r²SCAN predicts that V5Al2C3 (R-3m) has a C_v(50 K) of 9 J/(mol K), a C_v(100 K) of 59 J/(mol K), a C_v(200 K) of 141 J/(mol K), a C_v(298 K) of 183 J/(mol K), a C_v(600 K) of 229 J/(mol K) and a C_v(1000 K) of 241 J/(mol K).

PBEsol+DMFT gives the (010) surface of FeGaGe (Fddd) (4.3 Å film) a Sommerfeld coefficient of 59.34 mJ/(mol K²).

PET-MAD, harmonic, on a structure that the potential relaxed and DFT didn't gives Zn2Au2O3 (P21/c) an upper-to-lower edge frequency ratio of the lowest phonon band gap (machine-learning potential, 1 if no gap) of 1.1, a ZPE (MLIP) of 50.8 meV/atom and a MLIP vibrational entropy S_vib at 298 K of 205.1 J/(mol K).

r²SCAN gives Ca2Ni2RhGe2 (Pmma) an E above hull of 39 meV/atom, an atomisation energy per atom of 4.39 eV/atom, a total density of states (TDOS) at E_F of 0.49 per eV per atom, a Sommerfeld parameter γ from the bare DOS at E_F of 8.12 mJ/(mol K²) and a ρ_calc of 5.74 g/cm3.

PBEsol+DMFT gives the (11-20) surface plane of hexagonal cobalt tungsten phosphide (CoWP2) (P63/mmc) (4.9 Å thin film) a Sommerfeld coefficient of 9.436 mJ/(mol K²).

r2SCAN+U gives trigonal barium iron tungsten oxide (Ba3Fe2WO9) (P-3m1) a C_v(50 K) of 57 J/(mol K), a C_v(100 K) of 146 J/(mol K), a C_v(200 K) of 253 J/(mol K), a C_v(298 K) of 304 J/(mol K), a C_v(600 K) of 354 J/(mol K) and a C_v(1000 K) of 366 J/(mol K).

r²SCAN predicts that tetragonal ordered SrRuGe0.5Si0.5 (P4mm) has an E above hull of 25 meV/atom, an atomisation energy per atom of 4.71 eV/atom, a total density of states (TDOS) at E_F of 0.26 per eV per atom, a Sommerfeld parameter γ from the bare DOS at E_F of 1.83 mJ/(mol K²) and a ρ_calc of 5.66 g/cm3.

r²SCAN predicts that cubic intermetallic Mn3Fe (Pm-3m) has a directionally averaged linear coefficient of thermal expansion (CTE) at 300 K of 9.020 10⁻⁶/K, an overall Grueneisen parameter (T = 300 K) of 2.178, a heat capacity C_p at 300 K of 97.72 J/(mol K) and a 298.15 K entropy of 113.68 J/(mol K).

r²SCAN predicts that orthorhombic intermetallic Ti6Co2Ir (Immm) has an E above hull of 76 meV/atom, an atomisation energy per atom of 5.34 eV/atom, a total density of states (TDOS) at E_F of 0.93 per eV per atom, a Sommerfeld parameter γ from the bare DOS at E_F of 19.80 mJ/(mol K²), a ρ_calc of 7.30 g/cm3 and a formation enthalpy with spin-orbit coupling of -0.379 eV/atom.

r2SCAN, harmonic predicts that hexagonal tantalum vanadium germanide (Ta2V3Ge) (P63/mmc) has a band-edge frequency ratio f_upper/f_lower of the first phononic bandgap calculated with r2SCAN (1 if no gap exists) of 1, a r2SCAN-calculated energy of zero-point motion of 34.3 meV/atom and a S_vib(298 K, r2SCAN) of 187.8 J/(mol K).

PBEsol+DMFT predicts that the (010) surface plane of orthorhombic titanium cobalt phosphide (TiCoP) (Pnma) (5.3 Å thin film) has a Sommerfeld coefficient of 7.257 mJ/(mol K²).

r²SCAN gives trigonal intermetallic Ag2Zn (P-3m1) an E above hull of 31 meV/atom, an atomisation energy per atom of 2.41 eV/atom, a total density of states (TDOS) at E_F of 0.28 per eV per atom, a Sommerfeld parameter γ from the bare DOS at E_F of 1.95 mJ/(mol K²) and a ρ_calc of 9.57 g/cm3.

r²SCAN gives hexagonal ruthenium palladium phosphide (Ru6PdP4) (P-6m2) an E above hull of 91 meV/atom, an atomisation energy per atom of 5.49 eV/atom, a total density of states (TDOS) at E_F of 0.65 per eV per atom, a Sommerfeld parameter γ from the bare DOS at E_F of 16.7 mJ/(mol K²) and a ρ_calc of 9.40 g/cm3.

r²SCAN gives Sc3Pd4Ga2 (C2/m) an E above hull of 85 meV/atom, an atomisation energy per atom of 4.61 eV/atom, a total density of states (TDOS) at E_F of 0.46 per eV per atom, a Sommerfeld parameter γ from the bare DOS at E_F of 9.81 mJ/(mol K²) and a ρ_calc of 7.39 g/cm3.

PBEsol+DMFT gives tetragonal intermetallic Rh2Pd3 (I4/mmm) a Sommerfeld coefficient of 28.300 mJ/(mol K²).

r²SCAN gives zinc blende beryllia (BeO) a vibrational contribution to the entropy at 50 K of 0.0 J/(mol K), a vibrational contribution to the entropy at 100 K of 0.8 J/(mol K), a vibrational contribution to the entropy at 200 K of 5.6 J/(mol K), a vibrational contribution to the entropy at 298 K of 13.4 J/(mol K), a vibrational contribution to the entropy at 600 K of 36.8 J/(mol K) and a vibrational contribution to the entropy at 1000 K of 59.4 J/(mol K). Experimentally, BeO (P63mc) has a standard entropy of 14.14 J/(mol K) (298.15 K).

PET-MAD, harmonic, at constant volume, on a structure that the potential relaxed and DFT didn't predicts that hexagonal yttrium copper oxide (YCu3O6) (P63mc) has a harmonic heat capacity at 298 K by a learned potential of 188 J/(mol K).

r2SCAN+U predicts that rhombohedral calcium nickel palladium oxide (Ca3Ni3PdO8) (R-3m) has a C_v(50 K) of 27 J/(mol K), a C_v(100 K) of 106 J/(mol K), a C_v(200 K) of 234 J/(mol K), a C_v(298 K) of 297 J/(mol K), a C_v(600 K) of 352 J/(mol K) and a C_v(1000 K) of 366 J/(mol K).

PBEsol+DMFT predicts that Ti4FeAl5 (P4/mmm) has a Sommerfeld coefficient of 27.03 mJ/(mol K²).

r²SCAN gives monoclinic intermetallic Li2Ac3Tl4 (C2/m) an E above hull of 7 meV/atom, an atomisation energy per atom of 2.89 eV/atom, a total density of states (TDOS) at E_F of 0.45 per eV per atom, a Sommerfeld parameter γ from the bare DOS at E_F of 9.63 mJ/(mol K²), a ρ_calc of 9.18 g/cm3 and a formation enthalpy with spin-orbit coupling of -0.480 eV/atom.

r²SCAN gives orthorhombic intermetallic HfZrNi (Ima2) an E above hull of 26 meV/atom, an atomisation energy per atom of 5.88 eV/atom, a total density of states (TDOS) at E_F of 0.86 per eV per atom, a Sommerfeld parameter γ from the bare DOS at E_F of 6.06 mJ/(mol K²), a ρ_calc of 10.09 g/cm3 and a formation enthalpy with spin-orbit coupling of -0.313 eV/atom.

r²SCAN predicts that hexagonal C3FLa2NaO9 (P-6m2) has a C_v(50 K) of 51 J/(mol K), a C_v(100 K) of 141 J/(mol K), a C_v(200 K) of 222 J/(mol K), a C_v(298 K) of 264 J/(mol K), a C_v(600 K) of 336 J/(mol K) and a C_v(1000 K) of 371 J/(mol K).

r²SCAN predicts that Sr6Ag2Au (P21/c) has an E above hull of 25 meV/atom, an atomisation energy per atom of 2.52 eV/atom, a total density of states (TDOS) at E_F of 0.73 per eV per atom, a Sommerfeld parameter γ from the bare DOS at E_F of 15.57 mJ/(mol K²), a ρ_calc of 4.33 g/cm3 and a formation enthalpy with spin-orbit coupling of -0.306 eV/atom.

r²SCAN predicts that tetragonal intermetallic Pd2Cu5Au (I4/mmm) has an E above hull of 26 meV/atom, an atomisation energy per atom of 3.98 eV/atom, a total density of states (TDOS) at E_F of 0.29 per eV per atom, a Sommerfeld parameter γ from the bare DOS at E_F of 5.36 mJ/(mol K²), a ρ_calc of 11.43 g/cm3 and a formation enthalpy with spin-orbit coupling of -0.100 eV/atom.